DFT results

CdGe₃Se₄ (space group R-3m) by r²SCAN+rVV10 => net moment 0.00 μB/formula unit
Na₂Mn₂As₂O (space group I4/mmm) by r2SCAN => magnetic moment 0.00 μB/formula unit
V2ReO6 (space group P42/mnm) by r2SCAN => total spin moment 5.00 μB per formula unit
KCrSbAsS₇ (space group P1) by PBEsol0 (remark: another spin order may be lower) => magnetic moment 3.00 μB/formula unit